{"formula": "Mn2Pd8Sn", "sg": "No. 12", "xc": "r²SCAN", "PDOS(E_F) of manganese 3d orbitals per eV per atom of Mn": 0.14, "PDOS(E_F) of palladium 4d orbitals per eV per atom of Pd": 0.25, "PDOS(E_F) of tin 5s orbitals per eV per atom of Sn": 0.097, "PDOS(E_F) of tin 5p orbitals per eV per atom of Sn": 0.40}
{"formula": "La12ZnAl3", "sg": "No. 123", "xc": "r²SCAN", "PDOS(E_F) of lanthanum 5d orbitals per eV per atom of La": 1.24, "PDOS(E_F) of lanthanum 4f orbitals per eV per atom of La": 0.13, "PDOS(E_F) of zinc 3d orbitals per eV per atom of Zn": 0.012, "PDOS(E_F) of aluminum 3p orbitals per eV per atom of Al": 0.59}